Task: estimate the PET-MAD-S 1.6 (machine-learned potential) result for Ga$_4$P$_3$As (P3m1).
Answer: volume of the conventional unit cell 166.9 Å³ and number of formula units Z 1

Q: What does r²SCAN give for scandium indium nitride (Sc$_2$InN$_2$) (P6$_3$/mmc)?
A: The volume of the conventional unit cell (20 atoms) is 278.0 Å³.

Task: estimate the HSE12 result for HfRh$_2$Co intermetallic (P4/mmm).
Answer: volume of the conventional unit cell 59.21 Å³ and number of formula units Z 1

Q: What does r2SCANh give for CdSrMgMoO$_6$ (F-43m)?
A: The volume of the conventional unit cell is 474.9 Å³ and the number of formula units Z is 4.